Simulation summary

| formula | space group | case | theory | surface energy [J m⁻²] |
|---|---|---|---|---|
| ScAl3C3 | P63/mmc, hexagonal | (10-10) slab | r²SCAN | 2.53 |
| PtIn2 | Fm-3m | (110) surface | PBE | 0.79 |
| Li2FCl | P3m1 | (11-20) surface, 14.2 Å film | r²SCAN | -0.05 |
| CaAl2Si2 | P-3m1, trigonal | (11-20) slab, slab thickness = 4.2 Å | PBE | 0.85 |
| Na3RhF6 | P21/c, monoclinic | (011) slab | r²SCAN+rVV10 | 0.65 |
| ZrHg | P4/mmm, tetragonal | (100) slab | PBE | 1.43 |
| Hf2Te | I4/mmm | (112) surface | r²SCAN+rVV10 | 0.45 |
| BaUO4 | P21/c | (11-1) surface | r²SCAN+rVV10 | 0.79 |
| Mg3Cu5 | Amm2, orthorhombic | (010) slab, slab thickness = 6.0 Å | PET-MAD-S 1.6 (machine-learned potential) | 1.43 |
| Th2N2S | P-3m1, trigonal | (01-11) slab | r²SCAN+rVV10 | 1.09 |
| A-type Sc2O3 | - | (0001) slab, slab thickness = 11.1 Å | MACE-MPA-0 (machine-learned potential) | 0.52 |
| 2H-CdI2 | P-3m1, trigonal | (10-13) slab | r²SCAN+rVV10 | 0.21 |